DFT results

compound; symmetry; functional; result
Sr2CeUO6; P21/c; r2SCAN+U; "5d orbital population per Ce atom (occupied states) 1.2; occupied Ce 5d band centre relative to the VBM -4.96 eV; 4f orbital population per Ce atom (occupied states) 1.2; occupied Ce 4f band centre relative to the VBM -0.43 eV; 6d orbital population per U atom (occupied states) 1.7; occupied U 6d band centre relative to the VBM -5.42 eV"
V5GaSi2; I4/mcm; r2SCAN; "3d orbital population per V atom (occupied states) 4.0; barycentre of the filled part of the V 3d band referenced to the Fermi energy -1.82 eV; 4s orbital population per Ga atom (occupied states) 1.2; barycentre of the filled part of the Ga 4s band referenced to the Fermi energy -7.21 eV; 4p orbital population per Ga atom (occupied states) 2.6; barycentre of the filled part of the Ga 4p band referenced to the Fermi energy -2.81 eV"
Eu2GeMoO8; I-4; r2SCAN; "5d orbital population per Eu atom (occupied states) 1.1; occupied Eu 5d band centre relative to the VBM -3.23 eV; 4f orbital population per Eu atom (occupied states) 6.2; occupied Eu 4f band centre relative to the VBM -1.00 eV; 4s orbital population per Ge atom (occupied states) 0.6; occupied Ge 4s band centre relative to the VBM -6.45 eV"
Y2NiAlO6; P2_1/c, #14; r2SCAN+U; "2p orbital population per O atom (occupied states) 5.0; occupied O 2p band centre relative to the VBM -2.54 eV"
Ba2PdBi6; P-3m1, #164; r2SCAN+rVV10; "5p orbital population per Ba atom (occupied states) 6.0; barycentre of the filled part of the Ba 5p band referenced to the Fermi energy -14.08 eV; 4d orbital population per Pd atom (occupied states) 9.3; barycentre of the filled part of the Pd 4d band referenced to the Fermi energy -3.30 eV; 6s orbital population per Bi atom (occupied states) 1.9; barycentre of the filled part of the Bi 6s band referenced to the Fermi energy -10.88 eV"
Na4AlSbO6; C2, #5; r2SCAN; "3p orbital population per Al atom (occupied states) 0.7; occupied Al 3p band centre relative to the VBM -2.74 eV; 5s orbital population per Sb atom (occupied states) 0.7; occupied Sb 5s band centre relative to the VBM -6.96 eV; 5p orbital population per Sb atom (occupied states) 1.1; occupied Sb 5p band centre relative to the VBM -3.68 eV"
Y4AuTe2Se; P2/m, #10; r2SCAN+rVV10; "4d orbital population per Y atom (occupied states) 2.2; barycentre of the filled part of the Y 4d band referenced to the Fermi energy -2.85 eV; 5d orbital population per Au atom (occupied states) 9.5; barycentre of the filled part of the Au 5d band referenced to the Fermi energy -5.28 eV; 5s orbital population per Te atom (occupied states) 1.6; barycentre of the filled part of the Te 5s band referenced to the Fermi energy -12.42 eV"
Sr2Au3Sn5; Ibam; r2SCAN; "5d orbital population per Au atom (occupied states) 9.7; barycentre of the filled part of the Au 5d band referenced to the Fermi energy -5.09 eV; 5s orbital population per Sn atom (occupied states) 1.6; barycentre of the filled part of the Sn 5s band referenced to the Fermi energy -7.43 eV; 5p orbital population per Sn atom (occupied states) 3.0; barycentre of the filled part of the Sn 5p band referenced to the Fermi energy -3.21 eV"
BaHgPuTe3; P2_1/m, #11; r2SCAN+rVV10; "5p orbital population per Ba atom (occupied states) 6.0; barycentre of the filled part of the Ba 5p band referenced to the Fermi energy -13.52 eV; 5d orbital population per Hg atom (occupied states) 9.9; barycentre of the filled part of the Hg 5d band referenced to the Fermi energy -7.13 eV; 6d orbital population per Pu atom (occupied states) 2.3; 5f orbital population per Pu atom (occupied states) 5.4"
TiPt8Cu2; C2/m; r2SCAN; "3d orbital population per Ti atom (occupied states) 2.7; barycentre of the filled part of the Ti 3d band referenced to the Fermi energy -3.11 eV; 5d orbital population per Pt atom (occupied states) 9.0; barycentre of the filled part of the Pt 5d band referenced to the Fermi energy -3.56 eV; 3d orbital population per Cu atom (occupied states) 9.7; barycentre of the filled part of the Cu 3d band referenced to the Fermi energy -2.46 eV"
Sc4PbC2Bi; P-6m2, #187; r2SCAN; "3d orbital population per Sc atom (occupied states) 1.7; 6s orbital population per Pb atom (occupied states) 1.6; barycentre of the filled part of the Pb 6s band referenced to the Fermi energy -8.60 eV; 6p orbital population per Pb atom (occupied states) 2.9; barycentre of the filled part of the Pb 6p band referenced to the Fermi energy -2.23 eV; 2p orbital population per C atom (occupied states) 3.5"
TlTiVO6; P4_2nm, #102; r2SCAN; "3d orbital population per V atom (occupied states) 2.8; occupied V 3d band centre relative to the VBM -4.10 eV; 2p orbital population per O atom (occupied states) 4.8; occupied O 2p band centre relative to the VBM -2.93 eV"
Y2Ir3Sn5; Cmc2_1, #36; r2SCAN; "4d orbital population per Y atom (occupied states) 2.2; barycentre of the filled part of the Y 4d band referenced to the Fermi energy -2.60 eV; 5d orbital population per Ir atom (occupied states) 8.2; barycentre of the filled part of the Ir 5d band referenced to the Fermi energy -2.65 eV; 5s orbital population per Sn atom (occupied states) 1.4; barycentre of the filled part of the Sn 5s band referenced to the Fermi energy -7.82 eV"
Mn2Ti3V(PO4)6; P1, #1; r2SCAN+U; "3d orbital population per Mn atom (occupied states) 5.1; occupied Mn 3d band centre relative to the VBM -4.01 eV; 3d orbital population per Ti atom (occupied states) 1.9; occupied Ti 3d band centre relative to the VBM -5.63 eV; 3d orbital population per V atom (occupied states) 3.0; occupied V 3d band centre relative to the VBM -3.13 eV"
weberite-type Ho3TaO7; -; r2SCAN; "5d orbital population per Ho atom (occupied states) 1.2; occupied Ho 5d band centre relative to the VBM -2.59 eV; 5d orbital population per Ta atom (occupied states) 2.3; occupied Ta 5d band centre relative to the VBM -4.13 eV; 2p orbital population per O atom (occupied states) 4.9; occupied O 2p band centre relative to the VBM -2.19 eV"
BaCu2(TeO3)2Cl2; P21; r2SCAN+U; "5p orbital population per Ba atom (occupied states) 5.9; occupied Ba 5p band centre relative to the VBM -10.49 eV; 3d orbital population per Cu atom (occupied states) 9.2; occupied Cu 3d band centre relative to the VBM -3.29 eV; 5s orbital population per Te atom (occupied states) 1.3; occupied Te 5s band centre relative to the VBM -8.13 eV"
Ce2UAs2N2; C2/m; r2SCAN; "2p orbital population per N atom (occupied states) 3.6; barycentre of the filled part of the N 2p band referenced to the Fermi energy -3.90 eV"
Rh3In2Se2; R-3m, #166; r2SCAN; "4p orbital population per Se atom (occupied states) 4.2; barycentre of the filled part of the Se 4p band referenced to the Fermi energy -4.11 eV"
CaLaCrWO6; Pc, #7; r2SCAN+U; "5d orbital population per La atom (occupied states) 1.2; occupied La 5d band centre relative to the VBM -5.05 eV; 4f orbital population per La atom (occupied states) 0.2; occupied La 4f band centre relative to the VBM -3.81 eV; 3d orbital population per Cr atom (occupied states) 4.1; occupied Cr 3d band centre relative to the VBM -3.56 eV"
La2ZnSi3; P-6m2; r2SCAN; "3p orbital population per Si atom (occupied states) 3.0; barycentre of the filled part of the Si 3p band referenced to the Fermi energy -3.15 eV"
RbNpS2; R-3m, #166; r2SCAN+rVV10; "4p orbital population per Rb atom (occupied states) 6.0; occupied Rb 4p band centre relative to the VBM -11.98 eV; 6d orbital population per Np atom (occupied states) 1.9; 5f orbital population per Np atom (occupied states) 4.2; occupied Np 5f band centre relative to the VBM -0.70 eV; 3p orbital population per S atom (occupied states) 4.8"
Sr2Re6S11; R-3c, #167; r2SCAN; "5d orbital population per Re atom (occupied states) 5.5; occupied Re 5d band centre relative to the VBM -3.64 eV; 3p orbital population per S atom (occupied states) 4.6; occupied S 3p band centre relative to the VBM -3.57 eV"
Mg5Pt6Sn; Cmmm, #65; r2SCAN; "5d orbital population per Pt atom (occupied states) 9.3; barycentre of the filled part of the Pt 5d band referenced to the Fermi energy -3.61 eV; 5s orbital population per Sn atom (occupied states) 1.5; barycentre of the filled part of the Sn 5s band referenced to the Fermi energy -8.64 eV; 5p orbital population per Sn atom (occupied states) 3.1; barycentre of the filled part of the Sn 5p band referenced to the Fermi energy -4.71 eV"
TmCuGe; P6_3/mmc, #194; r2SCAN; "5d orbital population per Tm atom (occupied states) 2.1; barycentre of the filled part of the Tm 5d band referenced to the Fermi energy -3.06 eV; 3d orbital population per Cu atom (occupied states) 9.7; barycentre of the filled part of the Cu 3d band referenced to the Fermi energy -3.67 eV; 4s orbital population per Ge atom (occupied states) 1.3; barycentre of the filled part of the Ge 4s band referenced to the Fermi energy -9.26 eV"
LiSrScBr6; P-31c; r2SCAN+rVV10; "3d orbital population per Sc atom (occupied states) 1.5; 4p orbital population per Br atom (occupied states) 5.6; occupied Br 4p band centre relative to the VBM -1.32 eV"
PdPt3Ag2; P-3m1, #164; r2SCAN; "4d orbital population per Pd atom (occupied states) 9.2; barycentre of the filled part of the Pd 4d band referenced to the Fermi energy -2.52 eV; 5d orbital population per Pt atom (occupied states) 9.0; barycentre of the filled part of the Pt 5d band referenced to the Fermi energy -2.92 eV; 4d orbital population per Ag atom (occupied states) 9.8; barycentre of the filled part of the Ag 4d band referenced to the Fermi energy -4.47 eV"
CeYGa3; Cmcm, #63; r2SCAN; "4s orbital population per Ga atom (occupied states) 1.0; barycentre of the filled part of the Ga 4s band referenced to the Fermi energy -6.52 eV; 4p orbital population per Ga atom (occupied states) 2.3; barycentre of the filled part of the Ga 4p band referenced to the Fermi energy -2.12 eV"
Hf2Zr3Co2; C2/m; r2SCAN; "5d orbital population per Hf atom (occupied states) 3.0; barycentre of the filled part of the Hf 5d band referenced to the Fermi energy -1.69 eV; 4d orbital population per Zr atom (occupied states) 3.1; barycentre of the filled part of the Zr 4d band referenced to the Fermi energy -1.86 eV; 3d orbital population per Co atom (occupied states) 7.8; barycentre of the filled part of the Co 3d band referenced to the Fermi energy -2.26 eV"
La2RhB10; Pbam, #55; r2SCAN; "5d orbital population per La atom (occupied states) 1.7; barycentre of the filled part of the La 5d band referenced to the Fermi energy -4.18 eV; 4f orbital population per La atom (occupied states) 0.2; barycentre of the filled part of the La 4f band referenced to the Fermi energy -2.58 eV; 4d orbital population per Rh atom (occupied states) 7.9; barycentre of the filled part of the Rh 4d band referenced to the Fermi energy -3.50 eV"
Ni4GeSb; Cmcm; r2SCAN; "5s orbital population per Sb atom (occupied states) 1.6; barycentre of the filled part of the Sb 5s band referenced to the Fermi energy -10.80 eV; 5p orbital population per Sb atom (occupied states) 3.5; barycentre of the filled part of the Sb 5p band referenced to the Fermi energy -5.15 eV"
Rb2Y2TiSe6; C2/m, #12; r2SCAN+rVV10; "4p orbital population per Rb atom (occupied states) 6.0; occupied Rb 4p band centre relative to the VBM -10.84 eV; 4d orbital population per Y atom (occupied states) 1.8; 3d orbital population per Ti atom (occupied states) 2.5; occupied Ti 3d band centre relative to the VBM -2.45 eV; 4p orbital population per Se atom (occupied states) 4.8"
Ti2Ni9Ga; P4/mmm, #123; r2SCAN; "4p orbital population per Ga atom (occupied states) 2.6; barycentre of the filled part of the Ga 4p band referenced to the Fermi energy -4.34 eV"